Simulation summary

- Fe2Se9SnSr3 [P-3m1]: PBEsol cell volume V (Z = 1) 364.6 Å³, volume per atom 24.31 Å³
- CuPt [P-6m2]: PBEsol cell volume V 26.91 Å³, number of atoms in the cell 2
- Pb2STe [R-3m]: RPBE cell volume V (hexagonal axes) 388.1 Å³, number of formula units Z 3, volume per atom 32.34 Å³
- Al3PdY4 [Pmm2]: PBEsol cell volume V 187.0 Å³, number of formula units Z 1
- BaCuGe2Pt [I-4m2]: optPBE-vdW cell volume V (10 atoms) 220.8 Å³
- BrMn2Sb [R3m]: rev-vdW-DF2 cell volume V (hexagonal axes) 269.3 Å³, number of formula units Z 3, volume per atom 22.44 Å³
- Al5P3As2 [C2]: PBEsol cell volume V 428.1 Å³, number of formula units Z 2
- Ag4SeTe [P4mm]: rVV10 cell volume V (6 atoms) 158.1 Å³, volume per atom 26.36 Å³
- L12 Co3Nb: PBEsol cell volume V (Z = 1) 46.02 Å³
- Nb3O7F [Cm]: HSE06 cell volume V (22 atoms) 317.7 Å³
- Cl3RbSn [R3m]: r2SCAN cell volume V (hexagonal axes) 529.4 Å³, number of atoms in the cell 15, volume per atom 35.29 Å³
- Ba3Ca [P-6m2]: r2SCAN cell volume V (4 atoms) 237.6 Å³